DFT results

r²SCAN+rVV10 shifted to the HSE06 gap run on cesium antimony bromide in P-3m1 finished: long-wavelength refractive index = 2.18, high-frequency relative permittivity = 4.77, refractive index at 589 nm = 2.44, double refraction at long wavelengths = 0.008, refractive-index anisotropy at 589 nm = 0.018, photon energy hν at the 1 per micron onset of direct absorption = 2.43 eV
r²SCAN+rVV10 run on C11H21O2P in P-1 finished: hole mass along the a-axis = 1.7 m_0, hole effective mass along a direction 7° from [01−1] = 38 m_0
r²SCAN run on Ca2Ti3O8 in C2/m, at 300 K finished: size of cubic forces relative to harmonic forces in per cent for classical thermal motion = 14, percent of heat-carrying phonon scattering due to four-phonon processes = 19, percent of lattice heat conduction due to interband phonon tunneling = 25
r²SCAN run on Cu2ZnGeSe2S2 in Pmn21 (remark: without LO-TO splitting) finished: highest optical phonon frequency at Γ = 362 cm⁻¹
r²SCAN run on Am2Ta2O7 in Fd-3m finished: perceptual lightness L* = 45, CIE 1976 a* coordinate = -15, colour coordinate b* = -1, CIE 1976 a,b chroma = 15
r²SCAN run on WRh5Zn4 in P4/mmm finished: W 5d PDOS at E_F (states/eV/W atom) = 0.85, Rh 4d PDOS at E_F (states/eV/Rh atom) = 0.67, Zn 3d PDOS at E_F (states/eV/Zn atom) = 0.020
r²SCAN run on LiMg2RuH7 in P6_3/mmc finished: Mg NQCC (absolute value) = 2.39 MHz, position of the highest-frequency peak in the magnesium NQR spectrum = 0.718 MHz, electric field gradient V_zz at Ru = 0.07 ×10²¹ V/m², η_Q(Ru) = 0.00, Ru NQCC (absolute value) = 0.776 MHz, position of the highest-frequency peak in the ruthenium NQR spectrum = 0.233 MHz
anisotropic Eliashberg theory in r²SCAN run on Zr2MoIn in P4/mmm finished: anisotropic Eliashberg T_c (r2SCAN) = 1.8 K